When Ti3MoGa2 (space group P4/mmm) is calculated with r2SCAN+SOC, the unit cell volume (Z = 1) is 94.40 Å³ and the volume per atom is 15.73 Å³. When NaIrSeS (space group Cm) is calculated with r2SCAN+SOC, the unit cell volume (8 atoms) is 153.3 Å³ and the volume per atom is 19.17 Å³. When RuIrCu2Al2 (space group Fmm2) is calculated with r2SCAN meta-GGA, the unit cell volume is 323.4 Å³, the number of atoms in the cell is 24 and the volume per atom is 13.48 Å³. We ran DFT (PBEsol) on Cu3Ni3Sn2 (space group Pm) and found that its unit cell volume (8 atoms) is 104.2 Å³. We ran r2SCAN meta-GGA on Cu5Zn4Te3O18 (space group C2/c) and found that its unit cell volume is 1345 Å³ and its number of atoms in the cell is 120. When Sn2CGe (space group P-4m2) is calculated with DFT (PBE), the unit cell volume (Z = 1) is 89.97 Å³ and the volume per atom is 22.49 Å³. When CdSb2 (space group I4122) is calculated with r2SCAN+rVV10, the unit cell volume is 377.8 Å³ and the number of formula units Z is 4. When Zr8Pd (space group I4/mmm) is calculated with HISS, the unit cell volume (Z = 2) is 397.4 Å³. When ZrSi3O8 (space group Pm) is calculated with SevenNet-0 (machine-learned potential), the unit cell volume is 172.6 Å³, the number of atoms in the cell is 12 and the volume per atom is 14.39 Å³. When Cs3In3As2 (space group R-3m) is calculated with PET-MAD-S 1.6 (machine-learned potential), the unit cell volume (hexagonal axes, 24 atoms) is 838.5 Å³. When MnPd (space group C2/m) is calculated with PET-OMat-S (machine-learned potential) (remark: doubtful: it relaxed to a cell whose proportions differ from the given one's by over 8%), the unit cell volume (4 atoms) is 60.60 Å³. We ran MACE-MPA-0+D3(BJ) (machine-learned potential) on CeH2P2O6 (space group P-3m1) and found that its unit cell volume is 163.7 Å³ and its number of formula units Z is 1. We ran r2SCAN meta-GGA on AlGe3N5 (space group Cc) and found that its unit cell volume is 469.1 Å³ and its number of atoms in the cell is 36. We ran r2SCAN meta-GGA on hexagonal TiB2 and found that its unit cell volume is 25.53 Å³ and its number of atoms in the cell is 3. When Al2PAs (space group Cm) is calculated with DFT (PBE), the unit cell volume is 177.3 Å³ and the number of formula units Z is 2. We ran SCAN+rVV10 on BaMgAsH (space group P4/nmm) and found that its unit cell volume is 182.2 Å³ and its number of atoms in the cell is 8. We ran r2SCAN meta-GGA on Fe7Rh4Ga (space group P-3m1) and found that its unit cell volume is 154.2 Å³ and its number of atoms in the cell is 12. When AgGaSSe (space group P3m1) is calculated with PBE+D3(BJ), the unit cell volume is 193.5 Å³, the number of formula units Z is 2 and the volume per atom is 24.19 Å³. When ordered Zr0.5Hf0.5Ir3 (space group P4/mmm) is calculated with DFT (PBEsol), the unit cell volume (8 atoms) is 121.3 Å³. When Y2CoAl4Ge2 (space group I4/mmm) is calculated with SevenNet-0 (machine-learned potential), the unit cell volume is 333.7 Å³ and the number of formula units Z is 2. We ran r2SCAN+D4+SOC on HgCu5 (space group Amm2) and found that its unit cell volume is 155.1 Å³ and its number of formula units Z is 2. When Cs2MnCl4F2 (space group I4/mmm) is calculated with r2SCAN+U+rVV10, the unit cell volume (Z = 2) is 473.6 Å³ and the volume per atom is 26.31 Å³. We ran DFT (PBEsol) on tetragonal BaTiO3 (space group P4mm) and found that its unit cell volume is 63.78 Å³ and its number of atoms in the cell is 5. We ran PET-OMat-S (machine-learned potential) on CrTi6C4Nb (space group P-6m2) and found that its unit cell volume (Z = 1) is 151.1 Å³. We ran AM05 on Ba3CaSbTe2Cl (space group Immm) and found that its unit cell volume is 618.8 Å³ and its number of atoms in the cell is 16. We ran r2SCAN+rVV10 on PtInF6 (space group C2/m) and found that its unit cell volume (Z = 2) is 221.9 Å³. When HgZn4STe4 (space group I-4) is calculated with DFT (PBEsol), the unit cell volume is 540.2 Å³ and the number of formula units Z is 2. We ran HISS on NbWVC3 (space group Amm2) and found that its unit cell volume (12 atoms) is 121.8 Å³ and its volume per atom is 10.15 Å³. When chalcopyrite LiInTe2 (space group I-42d) is calculated with PET-OMat-S+D3(BJ) (machine-learned potential), the unit cell volume (Z = 4) is 512.2 Å³ and the volume per atom is 32.01 Å³. We ran HSE06 hybrid DFT on InCl (space group Fm-3m) and found that its unit cell volume (8 atoms) is 270.1 Å³. When Sr3Zr2HfO9 (space group P-3m1) is calculated with MACE-MPA-0 (machine-learned potential), the unit cell volume is 218.7 Å³ and the number of formula units Z is 1. When HfZrMoRh (space group P4mm) is calculated with HSE06 hybrid DFT, the unit cell volume is 70.99 Å³ and the number of formula units Z is 1.